Computed values

HSE06+SOC run on LaRhC2 (P41), holes finished: thermopower at 600 K for a doping level of 1e+18 cm⁻³ = 63 μV/K, thermopower at 600 K for a doping level of 1e+19 cm⁻³ = 108 μV/K, thermopower at 600 K for a doping level of 1e+20 cm⁻³ = 220 μV/K, thermopower at 600 K for a doping level of 1e+21 cm⁻³ = 69 μV/K
r2SCAN+SOC run on AgCd2GaS4 (I-42m), holes finished: thermopower at 600 K for a doping level of 1e+18 cm⁻³ = 745 μV/K, thermopower at 600 K for a doping level of 1e+19 cm⁻³ = 547 μV/K, thermopower at 600 K for a doping level of 1e+20 cm⁻³ = 353 μV/K, thermopower at 600 K for a doping level of 1e+21 cm⁻³ = 174 μV/K
r2SCAN+SOC run on CaAuAs (P63/mmc), holes (remark: The undoped crystal's own electrons and holes change the coefficient by 10 μV/K or more up to 10²⁰ per cm³ at 300 K, up to 10²⁰ at 600 K and up to 10²⁰ at 900 K, and the second set's often at heavier doping and lower temperature too. Those values hang on the overlap, and on giving electrons and holes the same relaxation time. r2SCAN can close a real gap) finished: thermopower at 600 K for a doping level of 1e+18 cm⁻³ = 17 μV/K, thermopower at 600 K for a doping level of 1e+19 cm⁻³ = 20 μV/K, thermopower at 600 K for a doping level of 1e+20 cm⁻³ = 29 μV/K, thermopower at 600 K for a doping level of 1e+21 cm⁻³ = 29 μV/K
r2SCAN+SOC run on Na3AlP2 (Ibam), holes finished: thermopower at 600 K for a doping level of 1e+18 cm⁻³ = 756 μV/K, thermopower at 600 K for a doping level of 1e+19 cm⁻³ = 558 μV/K, thermopower at 600 K for a doping level of 1e+20 cm⁻³ = 360 μV/K, thermopower at 600 K for a doping level of 1e+21 cm⁻³ = 167 μV/K
r2SCAN+SOC run on C8H8BF2LiN2O4 (P21/m), electrons in the conduction band (remark: The electrons are so heavy that they may hop rather than move in bands, which the calculation assumes) finished: thermopower at 600 K for a doping level of 1e+18 cm⁻³ = -768 μV/K, thermopower at 600 K for a doping level of 1e+19 cm⁻³ = -569 μV/K, thermopower at 600 K for a doping level of 1e+20 cm⁻³ = -370 μV/K, thermopower at 600 K for a doping level of 1e+21 cm⁻³ = -161 μV/K
HSE06+SOC run on K2SrBe2F8 (R-3m), holes (remark: The holes are so heavy that they may hop rather than move in bands, which the calculation assumes) finished: thermopower at 600 K for a doping level of 1e+18 cm⁻³ = 874 μV/K, thermopower at 600 K for a doping level of 1e+19 cm⁻³ = 676 μV/K, thermopower at 600 K for a doping level of 1e+20 cm⁻³ = 478 μV/K, thermopower at 600 K for a doping level of 1e+21 cm⁻³ = 281 μV/K
HSE06+SOC run on ordered Zr0.75Ti0.25O2 (I-42m), holes finished: thermopower at 600 K for a doping level of 1e+18 cm⁻³ = 804 μV/K, thermopower at 600 K for a doping level of 1e+19 cm⁻³ = 605 μV/K, thermopower at 600 K for a doping level of 1e+20 cm⁻³ = 408 μV/K, thermopower at 600 K for a doping level of 1e+21 cm⁻³ = 222 μV/K
HSE06+SOC run on α-mercury(I) molybdate, electrons in the conduction band finished: thermopower at 600 K for a doping level of 1e+18 cm⁻³ = -668 μV/K, thermopower at 600 K for a doping level of 1e+19 cm⁻³ = -470 μV/K, thermopower at 600 K for a doping level of 1e+20 cm⁻³ = -276 μV/K, thermopower at 600 K for a doping level of 1e+21 cm⁻³ = -108 μV/K
r2SCAN+SOC run on Sr2Mg3H10 (C2/m), holes finished: thermopower at 600 K for a doping level of 1e+18 cm⁻³ = 687 μV/K, thermopower at 600 K for a doping level of 1e+19 cm⁻³ = 489 μV/K, thermopower at 600 K for a doping level of 1e+20 cm⁻³ = 294 μV/K, thermopower at 600 K for a doping level of 1e+21 cm⁻³ = 116 μV/K
r2SCAN+SOC run on monoclinic β-molybdic oxide, electrons in the conduction band finished: thermopower at 600 K for a doping level of 1e+18 cm⁻³ = -695 μV/K, thermopower at 600 K for a doping level of 1e+19 cm⁻³ = -497 μV/K, thermopower at 600 K for a doping level of 1e+20 cm⁻³ = -300 μV/K, thermopower at 600 K for a doping level of 1e+21 cm⁻³ = -112 μV/K
r2SCAN+SOC run on Li8N2Se (I41md), electrons finished: thermopower at 600 K for a doping level of 1e+18 cm⁻³ = -455 μV/K, thermopower at 600 K for a doping level of 1e+19 cm⁻³ = -262 μV/K, thermopower at 600 K for a doping level of 1e+20 cm⁻³ = -105 μV/K, thermopower at 600 K for a doping level of 1e+21 cm⁻³ = -83 μV/K
r2SCAN+SOC run on ordered Ba0.5Sr0.5CrO4 (R-3), holes (remark: The holes are so heavy that they may hop rather than move in bands, which the calculation assumes) finished: thermopower at 600 K for a doping level of 1e+18 cm⁻³ = 852 μV/K, thermopower at 600 K for a doping level of 1e+19 cm⁻³ = 654 μV/K, thermopower at 600 K for a doping level of 1e+20 cm⁻³ = 456 μV/K, thermopower at 600 K for a doping level of 1e+21 cm⁻³ = 258 μV/K
r2SCAN+SOC run on ordered Ga0.75Al0.25Sb (P-43m), electrons in the conduction band (remark: The undoped crystal's own electrons and holes change the coefficient by 10 μV/K or more up to 10¹⁸ per cm³ at 600 K and up to 10¹⁹ at 900 K, and the second set's often at heavier doping and lower temperature too. Those values hang on the gap, and on giving electrons and holes the same relaxation time. r2SCAN usually makes a gap too narrow. HSE06 gives these bands a gap of 0.83 eV) finished: thermopower at 600 K for a doping level of 1e+18 cm⁻³ = -462 μV/K, thermopower at 600 K for a doping level of 1e+19 cm⁻³ = -280 μV/K, thermopower at 600 K for a doping level of 1e+20 cm⁻³ = -123 μV/K, thermopower at 600 K for a doping level of 1e+21 cm⁻³ = -65 μV/K
HSE06+SOC run on Zn5TeSe4 (I-4m2), electrons finished: thermopower at 600 K for a doping level of 1e+18 cm⁻³ = -327 μV/K, thermopower at 600 K for a doping level of 1e+19 cm⁻³ = -148 μV/K, thermopower at 600 K for a doping level of 1e+20 cm⁻³ = -46 μV/K
r2SCAN+SOC run on ordered Mg0.5Hg0.5SnP2 (I-4), holes (remark: The undoped crystal's own electrons and holes change the coefficient by 10 μV/K or more up to 10¹⁸ per cm³ at 900 K, and the second set's often at heavier doping and lower temperature too. Those values hang on the gap, and on giving electrons and holes the same relaxation time. r2SCAN usually makes a gap too narrow. HSE06 gives these bands a gap of 1.33 eV) finished: thermopower at 600 K for a doping level of 1e+18 cm⁻³ = 653 μV/K, thermopower at 600 K for a doping level of 1e+19 cm⁻³ = 455 μV/K, thermopower at 600 K for a doping level of 1e+20 cm⁻³ = 264 μV/K, thermopower at 600 K for a doping level of 1e+21 cm⁻³ = 104 μV/K
HSE06+SOC run on Sn5O6 (P21/c), electrons in the conduction band finished: thermopower at 600 K for a doping level of 1e+18 cm⁻³ = -596 μV/K, thermopower at 600 K for a doping level of 1e+19 cm⁻³ = -398 μV/K, thermopower at 600 K for a doping level of 1e+20 cm⁻³ = -208 μV/K, thermopower at 600 K for a doping level of 1e+21 cm⁻³ = -67 μV/K
HSE06+SOC run on Ba2InGaO5 (Imma), electrons in the conduction band finished: thermopower at 600 K for a doping level of 1e+18 cm⁻³ = -424 μV/K, thermopower at 600 K for a doping level of 1e+19 cm⁻³ = -232 μV/K, thermopower at 600 K for a doping level of 1e+20 cm⁻³ = -80 μV/K
HSE06+SOC run on Y3BiO6 (R-3), holes finished: thermopower at 600 K for a doping level of 1e+18 cm⁻³ = 730 μV/K, thermopower at 600 K for a doping level of 1e+19 cm⁻³ = 531 μV/K, thermopower at 600 K for a doping level of 1e+20 cm⁻³ = 332 μV/K, thermopower at 600 K for a doping level of 1e+21 cm⁻³ = 126 μV/K
HSE06+SOC run on Ba2PtO3 (Immm), holes finished: thermopower at 600 K for a doping level of 1e+18 cm⁻³ = 714 μV/K, thermopower at 600 K for a doping level of 1e+19 cm⁻³ = 516 μV/K, thermopower at 600 K for a doping level of 1e+20 cm⁻³ = 319 μV/K, thermopower at 600 K for a doping level of 1e+21 cm⁻³ = 138 μV/K
HSE06+SOC run on B2 ruthenium monosilicide, holes finished: thermopower at 600 K for a doping level of 1e+18 cm⁻³ = -14 μV/K, thermopower at 600 K for a doping level of 1e+19 cm⁻³ = -14 μV/K, thermopower at 600 K for a doping level of 1e+20 cm⁻³ = -14 μV/K, thermopower at 600 K for a doping level of 1e+21 cm⁻³ = -11 μV/K
r2SCAN+SOC run on LuIr3B2 (P6/mmm), holes (remark: The undoped crystal's own electrons and holes change the coefficient by 10 μV/K or more up to 10²¹ per cm³ at 300 K, up to 10²¹ at 600 K and up to 10²¹ at 900 K, and the second set's often at heavier doping and lower temperature too. Those values, of which some even have their sign reversed, hang on the overlap, and on giving electrons and holes the same relaxation time. r2SCAN can close a real gap) finished: thermopower at 600 K for a doping level of 1e+18 cm⁻³ = -21 μV/K, thermopower at 600 K for a doping level of 1e+19 cm⁻³ = -21 μV/K, thermopower at 600 K for a doping level of 1e+20 cm⁻³ = -21 μV/K, thermopower at 600 K for a doping level of 1e+21 cm⁻³ = -20 μV/K
r2SCAN+SOC run on K5CuSb2 (R-3m), electrons in the conduction band finished: thermopower at 600 K for a doping level of 1e+18 cm⁻³ = -454 μV/K, thermopower at 600 K for a doping level of 1e+19 cm⁻³ = -273 μV/K, thermopower at 600 K for a doping level of 1e+20 cm⁻³ = -171 μV/K, thermopower at 600 K for a doping level of 1e+21 cm⁻³ = -83 μV/K
r2SCAN+SOC run on BaAg2SnSe2S2 (C2), holes (remark: The undoped crystal's own electrons and holes change the coefficient by 10 μV/K or more up to 10¹⁸ per cm³ at 900 K, and the second set's often at heavier doping and lower temperature too. Those values hang on the gap, and on giving electrons and holes the same relaxation time. r2SCAN usually makes a gap too narrow. HSE06 gives these bands a gap of 1.10 eV) finished: thermopower at 600 K for a doping level of 1e+18 cm⁻³ = 475 μV/K, thermopower at 600 K for a doping level of 1e+19 cm⁻³ = 287 μV/K, thermopower at 600 K for a doping level of 1e+20 cm⁻³ = 118 μV/K
HSE06+SOC run on NbV3O10 (P-4m2), holes finished: thermopower at 600 K for a doping level of 1e+18 cm⁻³ = 688 μV/K, thermopower at 600 K for a doping level of 1e+19 cm⁻³ = 490 μV/K, thermopower at 600 K for a doping level of 1e+20 cm⁻³ = 294 μV/K, thermopower at 600 K for a doping level of 1e+21 cm⁻³ = 117 μV/K